r2SCAN gives In$_5$Sn$_3$ (P4/mmm) a cell volume V (Z = 1) of 213.4 Å³.
r²SCAN+rVV10 predicts that Rb$_2$Pb$_2$Se$_3$ (R3) has a cell volume V (hexagonal axes) of 1431 Å³ and a number of atoms in the cell of 42.
r2SCAN gives Hf$_2$CN (I4$_1$/amd) a cell volume V of 192.8 Å³ and a number of formula units Z of 4.
PBE predicts that PdCoSi$_4$ (P4/mmm) has a cell volume V of 86.39 Å³ and a number of atoms in the cell of 6.
MACE-MPA-0 (machine-learned potential) gives Li2TlAsSe4 (I-42m) a cell volume V of 429.0 Å³, a number of atoms in the cell of 16 and a volume per atom of 26.81 Å³.
r2SCAN predicts that Y3Zn2In (P4/mmm) has a cell volume V of 143.5 Å³, a number of atoms in the cell of 6 and a volume per atom of 23.91 Å³.
PBEsol predicts that Ti$_4$GaC$_2$P (P$\bar{6}$m2) has a cell volume V of 102.5 Å³, a number of atoms in the cell of 8 and a volume per atom of 12.81 Å³.
SCAN+rVV10 predicts that Li$_2$BaTe$_2$ (I4/mmm) has a cell volume V of 283.4 Å³, a number of formula units Z of 2 and a volume per atom of 28.34 Å³.
vdW-DF3-opt2 gives In$_2$SnTe (I$\bar{4}$2d) a cell volume V of 589.8 Å³, a number of formula units Z of 4 and a volume per atom of 36.86 Å³.
r²SCAN+rVV10 predicts that Li$_2$PtTe (F$\bar{4}$3m) has a cell volume V of 258.7 Å³ and a number of formula units Z of 4.
PBE predicts that 2H-carborundum has a cell volume V of 42.28 Å³ and a number of formula units Z of 2.
r²SCAN+SOC predicts that Ag2GaAl6 (C2/m) has a cell volume V (18 atoms) of 297.7 Å³.